Calculated properties

r²SCAN shifted to the HSE06 gap gives AgCuF5 [P-1] a principal refractive index at 589 nm (axis close to the bc-plane normal) of 2.14, a refractive index at 589 nm at 46° to the c axis of 2.73 and a 589 nm refractive index along an indicatrix axis inclined at 42° to b of 5.10.
r²SCAN predicts that NiIrSn4 [P4/mmm] has an elastic shear modulus of 43.3 GPa, an elastic modulus of 115 GPa, a ν of 0.33, a calculated density of 9.69 g/cm^3, an incompressibility K of 111 GPa and an A^U of 0.04.
r²SCAN predicts that AgMg2InS4 [I-42m] has a highest lattice vibrational frequency of 391 cm-1, a highest longitudinal-optic mode frequency at the Brillouin zone centre of 391 cm-1, a phonon band centre of 210 cm-1, a Debye characteristic temperature from the first moment of the phonon spectrum of 403 K, a largest gap in the phonon spectrum of 19 cm-1 and an energy of zero-point lattice vibrations of 39.1 meV atom⁻¹.
evGW0@r²SCAN predicts that Sc2AlF9 [P-3m1] has a calculated energy band gap of 11.93 eV.
r²SCAN predicts that LaNb2Al4 [I4/mmm] has an imaginary part of the interband dielectric function at 3 eV of 15 and an imaginary part of the interband dielectric function at 5 eV of 9.5.
PET-OMat-S (machine-learned potential) gives HfZrMn4 [F-43m] (+0.5% uniaxial strain along [110]) a lowest optical-branch frequency at the BZ center (negative for an imaginary mode) of 132.9 cm-1.
r²SCAN gives VW3Mo6 [P21/m] a 3d-projected local density of states at the Fermi level per eV per vanadium atom of 0.54, a 5d-projected local density of states at the Fermi level per eV per tungsten atom of 0.32 and a 4d-projected local density of states at the Fermi level per eV per molybdenum atom of 0.45.
r²SCAN+rVV10 and r²SCAN predicts that MgZnTe2 [P-4m2] has a highest electromechanical coupling k² in the thickness-shear mode of 0.2 %, a highest transverse thin-film piezoelectric coefficient e31,f of 0.06 C/m2 and a maximum energy harvesting figure of merit of 0.05 GPa.
r²SCAN+rVV10 predicts that I4/mmm HfH2(112) on Fm-3m TaN(100) has a work of separation (WoS) of 2.17 J/m2, a shortest nearest-neighbor distance across the interface of 2.12 Å and a ΔΦ (HfH2 relative to TaN) of 0.344 eV.
HSE06 predicts that the (10-1) face of AgHgPS4 [Pc] (terminated by S over AgHgP, from the bulk band edges) has an E_vac − E_CBM of 4.41 eV.
r²SCAN+rVV10 gives Na3IBr6 [P21/c] an enthalpy of formation of -1.03 eV/atom.
r²SCAN predicts that H migration by the interstitial mechanism in BAs (zinc-blende, charge +1) (remark: this method missed its lab check) has a 3D migration barrier of 0.76 eV.
r²SCAN predicts that Sc5InN6 [P-3m1] (remark: without LO-TO splitting) has a highest Γ-point phonon frequency of 662 cm-1.
r²SCAN predicts that ZrAs [Fm-3m] has a reflectance dip wavelength of 630 nm and a dip reflectance of 35 %.
TASK predicts that SrSc2O4 [Cmcm] has a calculated energy band gap of 4.09 eV.
HSE06+SOC predicts that electrons in the conduction band of Ti2TeSe6 [C2/m] has a max. power factor/τ (T = 300 K) of 23 ×10¹⁰ W/(m K² s), a max. power factor/τ (T = 600 K) of 44 ×10¹⁰ W/(m K² s) and a max. power factor/τ (T = 900 K) of 57 ×10¹⁰ W/(m K² s).